| compound | symmetry | method | result |
|---|---|---|---|
| La-Y-In compound LaY14In | Amm2 | r2SCAN meta-GGA | mean Bader charge (La) -0.08 e; mean Bader charge (Y) 0.16 e; mean Bader charge (In) -2.19 e |
| lithium molybdenum oxide (Li5MoO5) | C2/m | r2SCAN+U | mean Bader charge (Li) 0.89 e; mean Bader charge (Mo) 2.65 e; mean Bader charge (O) -1.42 e |
| LaYCo2Si2 | P4mm | r2SCAN meta-GGA | mean Bader charge (La) 1.24 e; mean Bader charge (Y) 1.52 e; mean Bader charge (Co) -0.59 e; mean Bader charge (Si) -0.79 e |
| barium copper indium phosphide (BaCuInP2) | C2/m | r2SCAN meta-GGA | mean Bader charge (Ba) 1.36 e; mean Bader charge (Cu) 0.23 e; mean Bader charge (In) 0.82 e; mean Bader charge (P) -1.20 e |
| Y2Cu2Au | P4/mbm | r2SCAN meta-GGA | mean Bader charge (Y) 1.66 e; mean Bader charge (Cu) -0.96 e; mean Bader charge (Au) -1.40 e |
| yttrium cobalt selenide (Y2CoSe) | Cmcm | r2SCAN meta-GGA | mean Bader charge (Y) 1.57 e; mean Bader charge (Co) -1.50 e; mean Bader charge (Se) -1.65 e |
| nickel cobalt fluoride (Ni3CoF8) | C222 | r2SCAN+U | mean Bader charge (Ni) 1.50 e; mean Bader charge (Co) 1.53 e; mean Bader charge (F) -0.75 e |
| uranium plutonium sulfide (UPu2S4) | Pbam | r2SCAN meta-GGA | mean Bader charge (U) 1.96 e; mean Bader charge (Pu) 1.63 e; mean Bader charge (S) -1.31 e |
| ZnH2Cl2 | P4_2/mmc | r2SCAN+rVV10 | mean Bader charge (Zn) 1.18 e; mean Bader charge (H) 0.00 e; mean Bader charge (Cl) -0.59 e |
| Gd-Co-Al compound Gd2Co2Al | Immm | r2SCAN meta-GGA | mean Bader charge (Gd) 1.26 e; mean Bader charge (Co) -1.35 e; mean Bader charge (Al) 0.17 e |
| Nb-W-Mo compound NbWMo2 | P4/mmm | r2SCAN meta-GGA | mean Bader charge (Nb) 0.72 e; mean Bader charge (W) -0.27 e; mean Bader charge (Mo) -0.23 e |
| Nb-V-Mo compound Nb14VMo | P4/mmm | r2SCAN meta-GGA | mean Bader charge (Nb) 0.03 e; mean Bader charge (V) 0.22 e; mean Bader charge (Mo) -0.71 e |